{"formula": "Al(111) on a NiSi2(111) (fluorite structure) substrate", "xc": "r²SCAN+rVV10", "interfacial distance [Å]": 2.12}